{"formula": "KNaH₄N₂", "sg": "Pm", "xc": "r2SCAN+D4", "unit-cell volume [Å³]": 95.33, "number of formula units Z": 1, "volume per atom [Å³]": 11.92}
{"formula": "Cs₃VTe₄", "sg": "Pnma", "xc": "r2SCAN+rVV10", "volume of the unit cell [Å³]": 1407, "number of formula units Z": 4, "volume per atom [Å³]": 43.98}
{"formula": "PbHgI₄", "sg": "P3m1", "xc": "PBE+D3(BJ)", "unit-cell volume [Å³]": 232.8, "number of atoms in the cell": 6}
{"formula": "rock-salt CdO", "xc": "CHGNet 0.3.0 (machine-learned potential)", "conventional cell volume [Å³]": 109.2, "number of atoms in the cell": 8}
{"formula": "Rb₂CdBr₄", "sg": "I4/mmm", "xc": "DFT-PBEsol", "unit cell volume [Å³]": 502.2, "number of atoms in the cell": 14}
{"formula": "C40 TaSi₂", "xc": "MACE-MPA-0 (machine-learned potential)", "cell volume (9 atoms) [Å³]": 130.1}
{"formula": "HoPtGe2", "sg": "Immm", "xc": "DFT (r2SCAN)", "unit-cell volume [Å³]": 610.6, "number of atoms in the cell": 32}
{"formula": "Pb2Hg2S3Se", "sg": "R3m", "xc": "MACE-MPA-0+D3(BJ) (machine-learned potential)", "unit cell volume (hexagonal axes) [Å³]": 568.9, "number of formula units Z": 3}
{"formula": "HfMnZn2", "sg": "R-3m", "xc": "DFT (r2SCAN)", "cell volume V (hexagonal axes) [Å³]": 569.5, "number of formula units Z": 9}
{"formula": "RhAs₂", "sg": "P2₁/c", "xc": "vdW-DF-cx", "unit cell volume (12 atoms) [Å³]": 207.2}
{"formula": "Sc₂TiZnN", "sg": "P4/mmm", "xc": "DFT (r2SCAN)", "unit-cell volume [Å³]": 78.99, "number of formula units Z": 1}
{"formula": "In₄Sn₅", "sg": "C2/m", "xc": "DFT (r2SCAN)", "unit cell volume [Å³]": 489.2, "number of atoms in the cell": 18, "volume per atom [Å³]": 27.18}
{"formula": "AgSnSiSe4", "sg": "I-4", "xc": "r2SCAN+rVV10", "cell volume V (Z = 2) [Å³]": 396.2}
{"formula": "α-SnS", "sg": "Pnma", "xc": "vdW-DF-cx", "unit cell volume [Å³]": 194.6, "number of formula units Z": 4, "volume per atom [Å³]": 24.32}
{"formula": "La3Co4Si2B2Br", "sg": "Amm2", "xc": "DFT-PBEsol", "cell volume V [Å³]": 411.4, "number of formula units Z": 2}
{"formula": "ScMgInAl", "sg": "Pmmm", "xc": "DFT (r2SCAN)", "unit-cell volume (Z = 1) [Å³]": 80.68}
{"formula": "GeSnO4", "sg": "Cmmm", "xc": "DFT (r2SCAN)", "conventional cell volume [Å³]": 128.7, "number of atoms in the cell": 12}
{"formula": "A15 V₃Ga", "xc": "PET-OMat-S (machine-learned potential)", "conventional cell volume [Å³]": 109.7, "number of formula units Z": 2}
{"formula": "BaMgIrSi", "sg": "P4/nmm", "xc": "DFT (r2SCAN)", "unit cell volume [Å³]": 219.8, "number of atoms in the cell": 8}
{"formula": "MgCd2PbSSe3", "sg": "Pm", "xc": "optB88-vdW", "unit cell volume [Å³]": 231.1, "number of atoms in the cell": 8}
{"formula": "KRhF₆", "sg": "R3̄", "xc": "hybrid DFT (HSE06)", "cell volume (hexagonal axes, 24 atoms) [Å³]": 379.8}
{"formula": "ZrMo₃N₂", "sg": "Amm2", "xc": "DFT-PBEsol", "unit cell volume (12 atoms) [Å³]": 154.7, "volume per atom [Å³]": 12.89}
{"formula": "PtPd₂Tl", "sg": "P4/mmm", "xc": "PET-OMat-S (machine-learned potential)", "volume of the unit cell (Z = 1) [Å³]": 68.32, "volume per atom [Å³]": 17.08}
{"formula": "HfNbSi", "sg": "Ima2", "xc": "DFT-PBEsol", "cell volume [Å³]": 203.7, "number of formula units Z": 4, "volume per atom [Å³]": 16.98}